Computed values

Within r2SCAN+U, triclinic magnesium titanium vanadium oxide Mg₁₅TiV₄O₂₀ (space group P1̄, no. 2) (remark: the magnetic order is undecided) is found to have a magnetic moment of 0.00 μB/formula unit.

trigonal Fe3 Ge1 Ni6 Si2 (space group P3̄m1, no. 164) was studied in DFT-PBE (remark: another spin order may be lower), where its magnetic moment equals 9.62 μB/formula unit.

Within HSE12, rhombohedral copper chromium niobium sulfide Cu₂Cr₃NbS₈ (space group R3̄m, no. 166) (remark: another spin order may be lower) is found to have a magnetic moment of 9.00 μB/formula unit.

tetragonal potassium cobalt hydride K₂CoH₇ (space group P4₂nm, no. 102) was studied in DFT-r2SCAN, where its magnetic moment equals 0.00 μB/formula unit.

Within DFT-r2SCAN, monoclinic silver aluminum telluride AgAl₃Te₅ (space group P2₁, no. 4) is found to have a magnetic moment of 0.00 μB/formula unit.

Within DFT-r2SCAN, rhombohedral Ge3 P3 Rh1 (space group R3m, no. 160) is found to have a magnetic moment of 0.00 μB/formula unit.

Within HISS, NaFeHfTe4 (space group Cm) (remark: another spin order may be lower) is found to have a magnetic moment of 1.01 μB/formula unit.

cubic lithium titanium cobalt hydride LiTiCo₂H₆ (space group Fm3̄m, no. 225) was studied in DFT-r2SCAN, where its magnetic moment equals 0.00 μB/formula unit.

Within r2SCAN+rVV10, CuAlCr4Te8 (space group F-43m) is found to have a magnetic moment of 0.00 μB/formula unit.

monoclinic intermetallic Ni₃In₄ (space group C2/m, no. 12) was studied in DFT-r2SCAN, where its magnetic moment equals 0.00 μB/formula unit.

Within DFT-r2SCAN, monoclinic yttrium aluminum oxide Y₄Al₆O₁₅ (space group C2/c, no. 15) is found to have a magnetic moment of 0.00 μB/formula unit.

Within r2SCAN+rVV10, rhombohedral thallium barium indium iodide Tl₃BaInI₆ (space group R3c, no. 161) is found to have a magnetic moment of 0.00 μB/formula unit.